At the LDA+SOC level, NpRh2Ge2 [I4/mmm] shows a net spin moment of 0.67 μB per atom.

At the r²SCAN+rVV10 level, Ga3PO7 (11-20) [R3m] with a SnTe (100) [Fm-3m] overlayer shows a minimum distance across the interface d_min of 2.14 Å.

At the r2SCAN level, Al4Ga2RhLa [P4/mmm, no. 123] shows a density of states at the Fermi energy of 0.27 per eV per atom.

According to HSE06 + SOC, electrons in AlMgLa3S7 [P6_3, no. 173] has a Seebeck coefficient S at T = 300 K and doping concentration 1e+18 cm⁻³ of -517 μV/K, a Seebeck coefficient S at T = 300 K and doping concentration 1e+19 cm⁻³ of -321 μV/K and a Seebeck coefficient S at T = 300 K and doping concentration 1e+20 cm⁻³ of -142 μV/K.

According to DD-RSH-CAM, ordered AlAs0.8Sb0.2 [I-4m2, no. 119] (+0.5% axial strain in the [001] direction) has a computed E_g^dir of 1.918 eV.

According to r2SCAN, PbCaBa2F8 [I4/mmm, no. 139] has a m_e* (DOS) of 0.99 m0, an effective density of states for electrons at T = 300 K of 2.5e+19 cm⁻³, a splitting between the lowest and second-lowest conduction bands of 0.98 eV, an effective mass of holes of 2.9 m0, a hole DOS effective mass of 5.6 m0 and an effective valence band density of states (300 K) of 3.4e+20 cm⁻³.

At the r²SCAN+rVV10 level, IrRhBa2 [R3m, no. 160] shows a magnetic polarization J of 0.13 T and a spin polarization at the Fermi level of -44 %.

According to r2SCAN, Yb3P6O6N8 [P-3, no. 147] (calculated at 300 K) has a κ_L along a in a single 100 nm grain of 1.8 W/m·K, a single-grain lattice thermal conductivity κ_l (b axis, 100 nm grain) of 1.8 W/m·K and a κ_L ∥ c (within one 100 nm grain) of 0.61 W/m·K.

According to r2SCAN, Pt5GeSb [P4/mmm, no. 123] has an average interband contribution to Im(ε) in the 800–2500 nm range of 26.

At the MACE-MPA-0 (machine-learned potential) level, Hg2Ba4As3P [Cm, no. 8] shows a bulk modulus B_0 of 33 GPa.

At the r2SCAN level, K2ZnH4 (potassium tetrahydridozincate) [Pnma, no. 62] shows an rms vibrational amplitude of K in the a direction at 298 K of 0.152 Å, a K rms displacement from equilibrium along b, ⟨u_b²⟩^(1/2), at 298 K of 0.156 Å, an rms vibrational amplitude of potassium in the c direction at 298 K of 0.157 Å, an rms vibrational amplitude of Zn in the a direction at 298 K of 0.131 Å, a Zn rms displacement from equilibrium along b, ⟨u_b²⟩^(1/2), at 298 K of 0.130 Å and an rms vibrational amplitude of zinc in the c direction at 298 K of 0.128 Å.

According to optB88-vdW, Tl2TeI6 [P2_1/c, no. 14] has a formation energy from the elements of -0.39 eV/atom.